Simulation summary

Within WC, Nb2Ti2CN [Pm] (on the lattice of Hf2Ti2CN) is found to have a density of states within about 0.2 eV of the Fermi energy of 0.521 states/eV per atom. Within PBEsol, tetragonal AgIn2 [P4/nmm, tetragonal] is found to have a density of states within about 0.2 eV of the Fermi energy of 0.346 states/eV per atom, a free-carrier plasma energy averaged over all directions of 7.591 eV, an in-plane Drude plasma frequency of 8.026 eV, a ħω_p,c of 6.638 eV, a ρ_0λ averaged over transport directions of 11.14 10⁻¹⁶ Ω m² and a bulk resistivity × MFP, basal plane of 10.04 10⁻¹⁶ Ω m². orthorhombic In2Se [Cmcm, orthorhombic] (at the lattice parameters of In2Te) was studied in r2SCAN+SOC, where its density of states within about 0.2 eV of the Fermi energy equals 0.284 states/eV per atom. Within HSEsol, tetragonal SrCa2Ag [P4mm, tetragonal] is found to have a density of states within about 0.2 eV of the Fermi energy of 0.824 states/eV per atom and an average band velocity magnitude at E_F of 3.957 10⁵ m/s. trigonal Rh2In2Sn [P-3m1, trigonal] was studied in r2SCAN+SOC, where its density of states within about 0.2 eV of the Fermi energy equals 0.413 states/eV per atom. Within r2SCAN+SOC, CrCoPt2 [P4/mmm] (remark: doubtful: the cells may be in different spin or electronic states, so their differences needn't come from the stated change) is found to have a density of states within about 0.2 eV of the Fermi energy of 0.887 states/eV per atom, a maximum local spin moment of 2.821 μ_B and a maximum magnitude of the site-projected orbital moment of 0.075 μ_B. cubic HgTl (1 1 0) [Pm-3m, cubic] (film thickness 13.3 Å) was studied in r2SCAN+SOC, where its density of states within about 0.2 eV of the Fermi energy equals 0.484 states/eV per atom. Within r2SCAN, Ca2FePbO6 [I4/m] (remark: not the ground state) is found to have a density of states within about 0.2 eV of the Fermi energy of 0.034 states/eV per atom, a spin polarization near the Fermi level of 11.75 % and a maximum local spin moment of 3.315 μ_B. MoPt2-type VNi2 was studied in PBEsol, where its density of states within about 0.2 eV of the Fermi energy equals 0.845 states/eV per atom and its average band velocity magnitude at E_F equals 3.529 10⁵ m/s. VGaCo2 [P4/mmm] was studied in r2SCAN, where its density of states within about 0.2 eV of the Fermi energy equals 0.602 states/eV per atom, its average band velocity magnitude at E_F equals 2.346 10⁵ m/s, its spin polarization near the Fermi level equals 93.89 % and its maximum local spin moment equals 0.984 μ_B. Within rSCAN, MoMn3Se4 [P-43m] (remark: doubtful) is found to have a density of states within about 0.2 eV of the Fermi energy of 0.612 states/eV per atom, a spin polarization near the Fermi level of -100 % and a maximum local spin moment of 4.061 μ_B. Within TPSS, cubic Ta2WRu [F-43m, cubic] is found to have a density of states within about 0.2 eV of the Fermi energy of 0.655 states/eV per atom and an average band velocity magnitude at E_F of 3.353 10⁵ m/s. trigonal W2TaS2Se2Te2 [P3m1, trigonal] was studied in HSE06+D3(BJ), where its density of states within about 0.2 eV of the Fermi energy equals 0.378 states/eV per atom. Within HSE06, CaTl2Po4 [I4/mmm] is found to have a density of states within about 0.2 eV of the Fermi energy of 0.435 states/eV per atom. trigonal Ni2In3 [P-3m1, trigonal] (biaxial ε_∥ = +1%, (11-20) plane) was studied in WC, where its density of states within about 0.2 eV of the Fermi energy equals 0.338 states/eV per atom. Y2ZrAs3 [I4/mmm] was studied in PBEsol, where its density of states within about 0.2 eV of the Fermi energy equals 0.288 states/eV per atom, its polycrystalline shear modulus in the Voigt-Reuss-Hill approximation equals 61.82 GPa, its isotropic Young's modulus in the Voigt–Reuss–Hill (VRH) scheme equals 152.9 GPa, its elastic stiffness c11 equals 172.4 GPa, its elastic stiffness c12 equals 91.36 GPa and its elastic stiffness c13 equals 24.49 GPa. tetragonal V5Se4 [I4/m, tetragonal] was studied in r2SCAN, where its density of states within about 0.2 eV of the Fermi energy equals 0.700 states/eV per atom. Within vdW-DF3-opt1, CaAg3Ge [P4mm] is found to have a density of states within about 0.2 eV of the Fermi energy of 0.464 states/eV per atom. cubic CoV [Pm-3m, cubic] was studied in PBEsol, where its density of states within about 0.2 eV of the Fermi energy equals 1.083 states/eV per atom, its average band velocity magnitude at E_F equals 2.575 10⁵ m/s, its spin polarization near the Fermi level equals 67.52 %, its maximum local spin moment equals 1.177 μ_B, its magnetocrystalline anisotropy per atom (positive favours an easy axis over an easy plane) equals 0.000 meV per atom and its magnetocrystalline anisotropy energy density (positive for an easy axis) equals 0.000 MJ/m³. MoCoNi2Si5 [Imm2] (+2% biaxial strain in the (100) plane) was studied in PBEsol, where its density of states within about 0.2 eV of the Fermi energy equals 0.581 states/eV per atom, its energy relative to the unstrained structure equals 10.25 meV per atom and its avg. in-plane stress (+ = tension) equals 6.039 GPa. Within rev-vdW-DF2, monoclinic Zr2VS4Te2 [Cm, monoclinic] is found to have a density of states within about 0.2 eV of the Fermi energy of 0.494 states/eV per atom, a spin polarization near the Fermi level of 73.12 % and a maximum local spin moment of 1.154 μ_B. tetragonal FeRh4ZnIn2 [P4/mmm, tetragonal] was studied in rVV10, where its density of states within about 0.2 eV of the Fermi energy equals 0.309 states/eV per atom, its spin polarization near the Fermi level equals -39.12 %, its polycrystalline shear modulus in the Voigt-Reuss-Hill approximation equals 63.18 GPa, its isotropic Young's modulus in the Voigt–Reuss–Hill (VRH) scheme equals 167.9 GPa, its elastic stiffness c11 equals 259.5 GPa and its elastic stiffness c12 equals 96.79 GPa. Within r2SCAN, rhombohedral Ba2AgCu [R3m, rhombohedral] (biaxial ε_∥ = -3%, (11-20) plane) is found to have a density of states within about 0.2 eV of the Fermi energy of 0.687 states/eV per atom, an average band velocity magnitude at E_F of 3.673 10⁵ m/s, an energy relative to the unstrained structure of 7.090 meV per atom and an avg. in-plane stress (+ = tension) of -0.987 GPa. orthorhombic NbIrRhPt [Pmmm, orthorhombic] was studied in vdW-DF3-opt2, where its density of states within about 0.2 eV of the Fermi energy equals 0.625 states/eV per atom and its average band velocity magnitude at E_F equals 4.070 10⁵ m/s. Nb3WSn2 [Amm2] was studied in optB88-vdW, where its density of states within about 0.2 eV of the Fermi energy equals 0.535 states/eV per atom. AlGa4NAs4 [R3m] was studied in LDA, where its density of states within about 0.2 eV of the Fermi energy equals 0.043 states/eV per atom. Within WC, LaTa2Ir2 [I4/mmm] is found to have a density of states within about 0.2 eV of the Fermi energy of 0.646 states/eV per atom. tetragonal MoP [I41md, tetragonal] was studied in r2SCAN, where its density of states within about 0.2 eV of the Fermi energy equals 0.565 states/eV per atom, its average band velocity magnitude at E_F equals 4.203 10⁵ m/s, its free-carrier plasma energy averaged over all directions equals 4.582 eV, its in-plane Drude plasma frequency equals 4.473 eV, its ħω_p,c equals 4.793 eV and its ρ_0λ averaged over transport directions equals 11.02 10⁻¹⁶ Ω m². Within rev-vdW-DF2, tetragonal CeC2 [I4/mmm, tetragonal] is found to have a density of states within about 0.2 eV of the Fermi energy of 1.726 states/eV per atom and an average band velocity magnitude at E_F of 1.533 10⁵ m/s. Within PBEsol, monoclinic Zr2Pt2Ga [C2/c, monoclinic] is found to have a density of states within about 0.2 eV of the Fermi energy of 0.768 states/eV per atom. tetragonal NbAgSi2 [P4/nmm, tetragonal] was studied in PBEsol, where its density of states within about 0.2 eV of the Fermi energy equals 0.237 states/eV per atom, its polycrystalline shear modulus in the Voigt-Reuss-Hill approximation equals 85.94 GPa, its isotropic Young's modulus in the Voigt–Reuss–Hill (VRH) scheme equals 219.1 GPa, its elastic stiffness c11 equals 268.5 GPa, its elastic stiffness c12 equals 162.4 GPa and its elastic stiffness c13 equals 94.17 GPa. Within HISS, tetragonal Fe2CoGe [P4/mmm, tetragonal] (under biaxial strain of +1% in the (100) plane, other dimensions fixed) is found to have a density of states within about 0.2 eV of the Fermi energy of 0.303 states/eV per atom, a spin polarization near the Fermi level of -24.42 %, a maximum local spin moment of 3.284 μ_B, an energy relative to the unstrained structure of 1.060 meV per atom and an avg. in-plane stress (+ = tension) of 1.629 GPa.